First-principles data

DFT (r2SCAN) run on Zn/diamond(100) interface finished: interface energy per unit area = 3.83 J/m2
DFT (r2SCAN) run on ScNiSi/Ge(111) interface finished: interface energy per unit area = 0.04 J/m2
DFT (r2SCAN) run on V3Ge/CdS(0001) interface finished: interface energy per unit area = 0.27 J/m2
DFT (r2SCAN) run on WSi2/InP(100) interface finished: interface energy per unit area = 1.66 J/m2
DFT (r2SCAN) run on CoSi2/Si(111) interface, with Ca segregation finished: interface energy per unit area = 0.61 J/m2
DFT (r2SCAN) run on V3Pt/AlN(10-10) interface finished: interface energy per unit area = 1.82 J/m2
DFT (r2SCAN) run on LaIr5/3C-SiC(100) interface finished: interface energy per unit area = 0.71 J/m2
DFT (r2SCAN) run on TaCo2Ga/6H-SiC(000-1) interface finished: interface energy per unit area = 2.53 J/m2
DFT (r2SCAN) run on AuCu3/InGaP2(110) interface finished: interface energy per unit area = 0.83 J/m2
DFT (r2SCAN) run on Mo2C/ZnS(110) interface finished: interface energy per unit area = 1.15 J/m2
DFT (r2SCAN) run on ZrGa on CdTe(001) finished: interface energy per unit area = 0.14 J/m2
DFT (r2SCAN) run on TaCr2/4H-SiC(0001) interface finished: interface energy per unit area = 2.13 J/m2
DFT (r2SCAN) run on TaSi2/Si(110) interface, with Sr segregation finished: interface energy per unit area = 1.51 J/m2
DFT (r2SCAN) run on YGa6 on AlGaN2(10-10) finished: interface energy per unit area = 1.16 J/m2
DFT (r2SCAN) run on YRh on CdTe(001) finished: interface energy per unit area = -0.31 J/m2
DFT (r2SCAN) run on TiP/AlGaN2(10-10) interface finished: interface energy per unit area = 1.51 J/m2
DFT (r2SCAN) run on ScPd3/ZnO(000-1) interface finished: interface energy per unit area = -1.10 J/m2
DFT (r2SCAN) run on ReSi/Si(111) interface, with Ca segregation finished: interface energy per unit area = 0.59 J/m2
DFT (r2SCAN) run on Sc3In on ZnS(001) finished: interface energy per unit area = -1.95 J/m2
DFT (r2SCAN) run on YAs/CdTe(001) interface finished: interface energy per unit area = -0.02 J/m2
DFT (r2SCAN) run on Ni3Sn4/GaN(000-1) interface finished: interface energy per unit area = 1.40 J/m2
DFT (r2SCAN) run on ZrVSi on CdTe(110) finished: interface energy per unit area = 0.92 J/m2
DFT (r2SCAN) run on YSi/ZnS(110) interface finished: interface energy per unit area = -1.61 J/m2
DFT (r2SCAN) run on MoSi2/O-terminated diamond(111) interface finished: interface energy per unit area = -4.31 J/m2
DFT (r2SCAN) run on RuO2 on InAlP2(001) finished: interface energy per unit area = -3.74 J/m2
DFT (r2SCAN) run on Co2B/GaN(000-1) interface finished: interface energy per unit area = 2.36 J/m2
DFT (r2SCAN) run on V on CdSe(10-10) finished: interface energy per unit area = 0.213 J/m2
DFT (r2SCAN) run on Ta2Co/AlN(000-1) interface finished: interface energy per unit area = 2.95 J/m2
DFT (r2SCAN) run on PtGe/AlGaN2(0001) interface finished: interface energy per unit area = 1.42 J/m2
DFT (r2SCAN) run on Ir2P on GaN(0001) finished: interface energy per unit area = 1.37 J/m2
DFT (r2SCAN) run on CuAl2/β-Ga2O3(100) interface finished: interface energy per unit area = -5.56 J/m2
DFT (r2SCAN) run on Sn4As3/4H-SiC(0001) interface finished: interface energy per unit area = 1.52 J/m2